Calculated properties

At the r²SCAN+D4 level, Ge$_4$S$_3$Se (P$\bar{1}$, #2) shows a shear modulus of 21 GPa and a Young's modulus (Y) of 51 GPa.
At the r²SCAN+rVV10 level, La$_2$Si$_2$O$_7$(011) with an orthorhombic perovskite BaTiO$_3$(010) overlayer shows a work of separation per unit area of 1.09 J/m2, a smallest cross-interface atomic separation of 2.33 Å and an interface dipole potential step ΔV of 1.71 eV.
At the r2SCAN level, NiFeSe4 (P21/c) (at 300 K) shows a lattice thermal conductivity κ$_L$ of 11 W/m·K, an isotopically pure lattice thermal conductivity of 12 W/m·K, a polycrystalline lattice thermal conductivity (100 nm grain size) of 7.8 W/m·K, a phonon thermal diffusivity D$_{ph}$ of 4.9 mm²/s, an isochoric heat capacity Cv of 2.25 MJ/(m³ K) and an anharmonic phonon line width in % of frequency (heat-capacity-weighted average) of 0.40.
At the AM05 level, Co$_3$CuPt$_2$ (P2/m, #10) shows an electronic density of states near the Fermi level (within about 0.2 eV) of 1.223 states/eV per atom, an electron spin polarization in an energy window around E$_F$ of -67.05 % and a largest local magnetic moment (spin contribution) of 1.743 μ_B.
According to HSE06 + spin-orbit coupling, p-type carriers in CuLaO$_8$W$_2$ (P$\bar{1}$, #2) has an absolute Seebeck coefficient S(T = 900 K) at doping level N = 1e+18 cm⁻³ of 770 uV/K, an absolute Seebeck coefficient S(T = 900 K) at doping level N = 1e+19 cm⁻³ of 572 uV/K, an absolute Seebeck coefficient S(T = 900 K) at doping level N = 1e+20 cm⁻³ of 373 uV/K and an absolute Seebeck coefficient S(T = 900 K) at doping level N = 1e+21 cm⁻³ of 173 uV/K.
At the r²SCAN+U level, Br$_6$GaKU (P$\bar{3}$1c, #163) shows a net spin moment of 0.22 μ_B/atom.
At the r²SCAN+SOC level, CrMo$_2$N$_4$Nb (P3m1, #156) shows an electronic density of states near the Fermi level (within about 0.4 eV) of 0.500 states/eV per atom.
According to r2SCAN, V6SnSi (Pm-3) has a site-projected magnetic moment of V of 0.17 μ_B.
According to r²SCAN+U, Cu$_3$O$_6$Pt (P1, #1) has an electron occupation of the 3d subshell per copper atom of 9.1, a mean energy of the filled copper 3d states measured from the Fermi level of -4.20 eV, an electron occupation of the 5d subshell per platinum atom of 7.4, a mean energy of the filled platinum 5d states measured from the Fermi level of -4.28 eV, an electron occupation of the 2p subshell per oxygen atom of 5.0 and a mean energy of the filled oxygen 2p states measured from the Fermi level of -3.72 eV.
According to r2SCAN, LiPu$_3$S$_8$Sc$_3$ (R$\bar{3}$m, #166) has a Pu-site μ$_{spin}$ magnitude (incl. SOC) of 4.68 μ_B.
According to r²SCAN+rVV10, C$_9$H$_5$ClINO (P2$_1$/c, #14) has a formation energy relative to the convex hull of 423 meV/atom, a crystal binding energy relative to isolated atoms of 5.04 eV/atom, a ρ$_{calc}$ of 2.15 g/cm3 and a formation energy per atom including spin-orbit coupling of 0.042 eV/atom.
According to HSE06, In3AlSbAs3 (Pmm2) has a polycrystalline longitudinal elastic wave velocity v$_l$ of 4.351 km/s, a transverse acoustic velocity v$_T$ in polycrystalline form of 2.431 km/s and a Debye temperature from elastic constants of 263.6 K.
According to r²SCAN and HSE06, CaIrO$_6$Pd (P$\bar{3}$1c, #163) has a frequency of the highest polar LO mode of 685 cm^-1.
According to r²SCAN+rVV10, a film of BP(111)B on cubic GaN(111)A, fit 3 (remark: not checked against measurements) has a ΔE$_v$ (BP relative to GaN) of 1.57 eV and a ΔE$_c$ (BP relative to GaN) of 0.79 eV.
At the r2SCAN level, CaO$_3$Re (Pnma, #62) shows a shear modulus of 84 GPa and a Young's modulus (Y) of 221 GPa.
At the r²SCAN+rVV10 level, BiCs$_2$PYb$_2$ (P4mm, #99) shows an Yb–P nearest-neighbor distance of 2.87 Å, an Yb–Bi nearest-neighbor distance of 3.17 Å, a Cs–Bi nearest-neighbor distance of 3.79 Å and a Cs–P nearest-neighbor distance of 3.91 Å.
According to PBEsol, a (11$\bar{2}$0)-cut slab of CY$_3$ (thickness ≈ 7 Å, Lu substituted for the outermost Y) has a work function of 2.98 eV.
At the r²SCAN shifted to the HSE06 gap level, K3Ca2RhO6 (C2/m) shows a n$_∞$ of 2.27, a high-frequency dielectric constant ε$_∞$ of 5.14, a long-wavelength Δn of 0.403, a birefringence at 589 nm of 2.283 and a direct absorption onset at α = 1 μm⁻¹ of 1.72 eV.
According to r2SCAN, Ba$_2$FO$_3$Sc (P4/nmm, #129) has a formation energy relative to the convex hull of 0.0 meV/atom, a crystal binding energy relative to isolated atoms of 6.05 eV/atom and a ρ$_{calc}$ of 5.48 g/cm3.
According to BEEF-vdW, NbRh$_2$Ru$_4$Ta (P4/mmm, #123) has a cell volume per atom of 14.9 A^3/atom.
At the r2SCAN level, Ag$_2$I$_6$O$_{18}$Ti (R$\bar{3}$, #148) shows a bulk modulus B of 36 GPa.
According to r²SCAN+rVV10, Na$_2$PaSnTe$_4$ (P2/m, #10) has a ΔH$_f$ of -0.92 eV/atom.
According to HSE06, Cs$_2$NpO$_6$ (Immm, #71) has a magnitude of the largest O magnetic moment within atomic spheres of 0.32 μ_B.
At the PET-OMat-S (machine-learned potential) level, Al$_2$C$_3$Mo$_5$ (R$\bar{3}$m, #166) shows a polycrystalline shear modulus in the Voigt-Reuss-Hill approximation of 102.3 GPa, a Hill-averaged Young's modulus of 261.7 GPa, an elastic stiffness coefficient c$_{11}$ of 312.0 GPa, an elastic stiffness coefficient c$_{12}$ of 101.0 GPa, an elastic stiffness coefficient c$_{13}$ of 157.3 GPa and an elastic stiffness coefficient c$_{33}$ of 336.3 GPa.